r2SCAN shifted to the HSE06 gap run on trigonal Cs2TiNb6O18 in P-3m1, #164 finished: refractive index at long wavelengths = 2.12, electronic permittivity = 4.49, refractive index at 589 nm = 2.19, birefringence at long wavelengths = 0.004, birefringence at 589 nm = 0.014, Abbe number = 21
r2SCAN run on tetragonal Mg5Al2Sn in I4/mcm, #140 finished: interband ε2 (3 eV) = 9.5, interband ε2 (5 eV) = 2.0
r2SCAN run on rhombohedral CaAg2Au4Ge in R-3m, #166 finished: mean Bader basin volume (Ca) = 12.2 Å³, mean Bader basin volume (Ag) = 17.6 Å³, mean Bader basin volume (Au) = 22.1 Å³, mean Bader basin volume (Ge) = 15.2 Å³
r2SCAN run on orthorhombic LaMg6Ag6 in Immm, #71 finished: resistivity times mean free path along worst axis = 17.4 ×10⁻¹⁶ Ω m²